Computed values

Within r2SCAN+D3(BJ)-ATM, CsIn2 (space group Imma) is found to have a unit cell volume of 429.8 Å³ and a number of formula units Z of 4. CsOsC3O3Cl3 (space group P21/c) was studied in DFT-r2SCAN, where its cell volume V (Z = 4) equals 1047 Å³. Within LAK, HfTiSi2O8 (space group Immm) is found to have a unit cell volume of 233.5 Å³ and a number of formula units Z of 2. Si2CGe (space group Pmn21) was studied in DFT-PBE, where its volume of the conventional unit cell equals 126.8 Å³ and its number of formula units Z equals 2. Within mBEEF, MoZr2TiN2 (space group Amm2) is found to have a volume of the unit cell (Z = 2) of 166.8 Å³ and a volume per atom of 13.90 Å³. HfAu4Ag (space group C2/m) was studied in DFT-PBEsol, where its unit-cell volume (Z = 2) equals 210.7 Å³. Within DFT-r2SCAN, V4Co11Si5 (space group I4/m) is found to have a volume of the conventional unit cell (40 atoms) of 441.6 Å³ and a volume per atom of 11.04 Å³. Sc2Ge2Te5 (space group P-3m1) was studied in rev-vdW-DF2, where its cell volume V equals 256.8 Å³ and its number of formula units Z equals 1. Within PBEsol+D3(BJ), CaCd3 (space group Pm-3m) is found to have a cell volume V (Z = 1) of 88.56 Å³. NaW3O9 (space group P6/mmm) was studied in DFT-PBE, where its volume of the unit cell equals 184.9 Å³, its number of atoms in the cell equals 13 and its volume per atom equals 14.22 Å³. Within MACE-MPA-0+D3(BJ) (machine-learned potential), SrCaSc4O8 (space group F-43m) is found to have a unit cell volume of 772.7 Å³ and a number of formula units Z of 4. Within DFT-r2SCAN, Li4Mn3FeAs4O16 (space group Pm) (remark: not the ground state) is found to have a volume of the unit cell of 320.1 Å³ and a number of formula units Z of 1. Within DFT-r2SCAN, YSe (space group Pm-3m) is found to have a volume of the unit cell of 44.58 Å³ and a number of atoms in the cell of 2. Within optB88-vdW, praseodymium scandium oxide (space group Pnma) is found to have a conventional cell volume (20 atoms) of 264.4 Å³. Co4HfV3 (space group Im-3m) was studied in DFT-r2SCAN, where its unit cell volume equals 208.5 Å³ and its number of atoms in the cell equals 16. Within DFT-PBEsol, Sr2Au2PBi (space group Amm2) is found to have a unit cell volume (12 atoms) of 312.2 Å³. Within DFT-r2SCAN, ScMnFe (space group Cmcm) is found to have a unit cell volume (24 atoms) of 372.0 Å³. Within EAM (force field), eta2-AlCu (space group C2/m) is found to have a conventional cell volume (20 atoms) of 268.8 Å³. Within DFT-r2SCAN, Hf8Ti16TlC16S12 (space group P-6m2) is found to have a unit cell volume (53 atoms) of 779.6 Å³. fluorite-type stannic oxide was studied in DFT-PBE, where its volume of the unit cell equals 135.0 Å³ and its number of formula units Z equals 4. Within r2SCAN+rVV10, orthorhombic digallium triselenide is found to have a unit cell volume (Z = 2) of 247.9 Å³. La8Zn (space group I4/mmm) was studied in DFT-r2SCAN, where its cell volume V (Z = 2) equals 608.0 Å³. NbPd6Ag (space group P4/mmm) was studied in DFT-r2SCAN, where its cell volume (Z = 1) equals 123.0 Å³. MnAu5Sb (space group P4/mmm) was studied in DFT-r2SCAN, where its conventional cell volume equals 136.6 Å³ and its number of formula units Z equals 1.